First-principles data

Formula & Space group & Case & Theory & Remark & Result \\
\hline
Fe$_{3}$Se$_{4}$ & C2/m, #12 & under uniaxial strain of -2% in the [100] direction & PET-OMat-S (machine-learned potential) & - & strain-induced change in total energy 1.598 meV atom⁻¹; uniaxial tensile stress (negative in compression) -1.519 GPa \\
Fe$_{5}$Al$_{3}$ & Im$\bar{3}$m, #229 & -1% (001) biaxial strain & PET-OMat-S (machine-learned potential) & - & strain-induced change in total energy 1.312 meV atom⁻¹; mean biaxial stress (tension positive) -1.808 GPa \\
SnGeSi$_{8}$ & Imm2, #44 & +2% [001] uniaxial strain, lateral dimensions fixed & DFT (r2SCAN) & - & strain-induced change in total energy 3.949 meV atom⁻¹; uniaxial tensile stress (negative in compression) 2.948 GPa \\
In$_{4}$PbGe$_{3}$Te$_{4}$ & Pm, #6 & +1.5% (001) biaxial strain & r2SCAN+rVV10 & - & strain-induced change in total energy 3.277 meV atom⁻¹; mean biaxial stress (tension positive) 1.069 GPa \\
Ge2Si & P-3m1 & +0.75% biaxial strain in the (0001) plane & Tersoff (force field) & - & strain-induced change in total energy 1.471 meV atom⁻¹; mean biaxial stress (tension positive) 1.430 GPa \\
HgTe & F-43m & +0.5% biaxial strain in the (110) plane & PET-OMat-S (machine-learned potential) & - & strain-induced change in total energy 0.458 meV atom⁻¹; mean biaxial stress (tension positive) 0.382 GPa \\
Rb$_{2}$TlI$_{3}$ & Immm, #71 & -0.75% (001) biaxial strain & DFT (r2SCAN) & - & strain-induced change in total energy 0.359 meV atom⁻¹; mean biaxial stress (tension positive) -0.163 GPa \\
TaNb$_{9}$ & P4/mmm, #123 & +1% (001) biaxial strain & GFN1-xTB (tight binding) & - & strain-induced change in total energy 2.009 meV atom⁻¹; mean biaxial stress (tension positive) 1.436 GPa \\
SrPbSn2O6 & I-42m & +3% biaxial strain in the (100) plane & DFT (r2SCAN) & doubtful: two programs disagree under PBEsol & strain-induced change in total energy 20.61 meV atom⁻¹ \\
BiO$_{2}$ & C2/c, #15 & under uniaxial strain of +2% in the [001] direction & DFT (LDA) & - & strain-induced change in total energy 2.067 meV atom⁻¹; uniaxial tensile stress (negative in compression) 2.404 GPa \\
β-BeO & - & under uniaxial strain of +1.5% in the [100] direction & r2SCAN+D3(BJ) & - & strain-induced change in total energy 1.405 meV atom⁻¹; uniaxial tensile stress (negative in compression) 4.301 GPa \\
Ti$_{5}$TaRu$_{6}$ & Cmmm, #65 & -3% (100) biaxial strain, out-of-plane dimension fixed & PET-OMat-S (machine-learned potential) & - & strain-induced change in total energy 44.86 meV atom⁻¹; mean biaxial stress (tension positive) -17.39 GPa \\
MgZn$_{3}$O$_{4}$ & P3m1, #156 & under uniaxial strain of +0.75% in the [0001] direction & DFT-PBEsol & - & strain-induced change in total energy 0.149 meV atom⁻¹; uniaxial tensile stress (negative in compression) 0.986 GPa \\
Ta$_{2}$VFe$_{3}$ & R$\bar{3}$m, #166 & +1.5% (0001) biaxial strain & DFT (LDA) & doubtful & strain-induced change in total energy 7.731 meV atom⁻¹; mean biaxial stress (tension positive) 6.630 GPa \\
titanite-type CaGe$_{2}$O$_{5}$ & C2/c, #15 & under uniaxial strain of -3% in the [010] direction & DFT (r2SCAN) & - & strain-induced change in total energy 8.518 meV atom⁻¹; uniaxial tensile stress (negative in compression) -7.948 GPa \\
CdAs2 & I4122 & +1.6% uniaxial strain along [001] & PET-OMAD-S (machine-learned potential) & - & strain-induced change in total energy 0.984 meV atom⁻¹; uniaxial tensile stress (negative in compression) 0.800 GPa \\
MgCd$_{2}$HgS$_{4}$ & I$\bar{4}$2m, #121 & +1% (001) biaxial strain & mBEEF & - & strain-induced change in total energy 0.688 meV atom⁻¹; mean biaxial stress (tension positive) 0.525 GPa \\
MgCuZn$_{2}$Se$_{4}$ & I$\bar{4}$2m, #121 & under uniaxial strain of +1% in the [100] direction & DFT (r2SCAN) & - & strain-induced change in total energy 0.176 meV atom⁻¹; uniaxial tensile stress (negative in compression) 0.219 GPa \\
Ba2AuP & Fm-3m & -0.75% biaxial strain in the (111) plane & PBEsol+D3 & - & strain-induced change in total energy 0.846 meV atom⁻¹; mean biaxial stress (tension positive) -0.624 GPa \\
Au4Ag2Cd3 & C2/m & -2.4% biaxial strain in the (010) plane & hybrid DFT (HSE06) & doubtful: the k-mesh, or the interpolation on it, may be too coarse & strain-induced change in total energy 11.39 meV atom⁻¹; mean biaxial stress (tension positive) -2.746 GPa \\
Mg$_{3}$ZnO$_{4}$ & Pmmm, #47 & under uniaxial strain of -3% in the [010] direction & rigid-ion Morse (force field) & - & strain-induced change in total energy 7.376 meV atom⁻¹; uniaxial tensile stress (negative in compression) -8.861 GPa \\
Sc$_{4}$Au$_{3}$Cu & P4/mmm, #123 & -0.75% (001) biaxial strain & DFT-PBEsol & doubtful & strain-induced change in total energy 1.126 meV atom⁻¹ \\
Ga$_{7}$AlAs$_{2}$Sb$_{6}$ & Pm, #6 & +0.8% (001) biaxial strain & DFT (r2SCAN) & - & strain-induced change in total energy 0.927 meV atom⁻¹; mean biaxial stress (tension positive) 0.733 GPa \\
Bi$_{4}$Te$_{4}$SeS & P2/m, #10 & -2.25% [010] uniaxial strain, lateral dimensions fixed & rev-vdW-DF2 & - & strain-induced change in total energy 4.090 meV atom⁻¹; uniaxial tensile stress (negative in compression) -1.810 GPa \\